Calculated properties

LiSe$_2$ in Pa$\bar{3}$, #205 / r²SCAN-L / cell volume (12 atoms): 261.8 Å³
K2CdGeSe4 in I-4 / DFT-PBEsol / unit cell volume: 479.2 Å³ / number of atoms in the cell: 16 / volume per atom: 29.95 Å³
BiCdBaF in P4/nmm, #129 / WC / cell volume (Z = 2): 207.9 Å³
Zr$_2$Hf$_3$O$_{10}$ in I4/mmm, #139 / MACE-MPA-0 (machine-learned potential) / unit cell volume: 333.2 Å³ / number of formula units Z: 2
Zr3PtNiAgAl3 in P-6 / DFT-PBEsol / unit cell volume: 153.9 Å³ / number of formula units Z: 1
Fe$_4$MnB$_2$Ge in I4/mcm, #140 / DFT-PBE / conventional cell volume (32 atoms): 327.0 Å³
N$_2$H$_8$MoCl$_6$ in I4/mmm, #139 / r²SCAN+rVV10 / unit cell volume (Z = 2): 471.2 Å³ / volume per atom: 13.86 Å³
Mo3Rh4Co in Cmm2 / DFT-r2SCAN / cell volume (16 atoms): 224.3 Å³
SrMnSn in P4/nmm / r²SCAN+rVV10 / volume of the unit cell (6 atoms): 165.7 Å³ / volume per atom: 27.61 Å³
SnGa$_2$Zn$_2$ in P$\bar{3}$m1, #164 / DFT-r2SCAN / volume of the conventional unit cell (5 atoms): 98.92 Å³
VCsCl$_2$F in C2/m, #12 / r²SCAN+rVV10 / cell volume: 482.8 Å³ / number of atoms in the cell: 20
MnTiBaSb$_2$O in Pmmm, #47 / DFT-r2SCAN / volume of the unit cell: 138.1 Å³ / number of formula units Z: 1 / volume per atom: 23.02 Å³
Ga$_6$NbTi in P4/mmm, #123 / WC / unit cell volume (Z = 1): 124.5 Å³
Al$_4$CoY$_2$Ge$_2$ in I4/mmm, #139 / DFT-r2SCAN / conventional cell volume: 328.3 Å³ / number of atoms in the cell: 18
Nb$_2$Ta$_2$Ti in R$\bar{3}$m, #166 / DFT-r2SCAN / volume of the unit cell (hexagonal axes, 15 atoms): 267.4 Å³
MgCdHg2Se4 in Pm / DFT-r2SCAN / cell volume (8 atoms): 228.3 Å³
Zn$_2$Pd$_2$ZrSc in P$\bar{3}$m1, #164 / DFT-r2SCAN / unit cell volume: 101.2 Å³ / number of formula units Z: 1
ZnBeSi2O6 in R-3 / r²SCAN+rVV10 / volume of the unit cell (hexagonal axes, Z = 18): 2259 Å³
S$_3$O$_4$Cl$_4$ in P1, #1 / rev-vdW-DF2 / conventional cell volume (Z = 1): 260.0 Å³ / volume per atom: 23.64 Å³
AuCu$_2$Pt$_2$Ba in Cccm, #66 / DFT-HSE06 / cell volume (24 atoms): 458.7 Å³
BiLaCa$_2$O$_6$ in C2/m, #12 / DFT-r2SCAN / cell volume: 303.4 Å³ / number of formula units Z: 2 / volume per atom: 15.17 Å³
CoNb$_2$Si$_2$ in Immm, #71 / DFT-r2SCAN / conventional cell volume (Z = 2): 140.2 Å³
InAgPdPt in Pmmm, #47 / PET-OMAD-S (machine-learned potential) / conventional cell volume (Z = 1): 64.90 Å³
Ba$_2$SbNbSe$_6$ in P$\bar{3}$m1, #164 / DFT-r2SCAN / conventional cell volume: 304.3 Å³ / number of formula units Z: 1 / volume per atom: 30.43 Å³
CaCO$_3$ in Ama2, #40 / DFT (LDA) / unit-cell volume: 227.0 Å³ / number of atoms in the cell: 20
NbFeCoGa in F-43m / DFT-r2SCAN / volume of the conventional unit cell (Z = 4): 210.9 Å³
argyrodite-type Ag$_8$SiS$_6$ in Pna2$_1$, #33 / PBE0 / cell volume (60 atoms): 1215 Å³
MgSn5O6 in P4mm / PBE+D3(BJ) / unit cell volume: 208.1 Å³ / number of formula units Z: 1
AgSrO$_2$ in C2/m, #12 / DFT-r2SCAN / cell volume V: 246.6 Å³ / number of formula units Z: 4
WVAs$_8$ in C2, #5 / DFT-PBEsol / cell volume V (20 atoms): 382.8 Å³ / volume per atom: 19.14 Å³
rocksalt TaC / DFT-PBEsol / unit-cell volume: 87.51 Å³ / number of formula units Z: 4
NaScSe$_2$O$_6$ in Pnma, #62 / BEEF-vdW / volume of the conventional unit cell: 608.0 Å³ / number of atoms in the cell: 40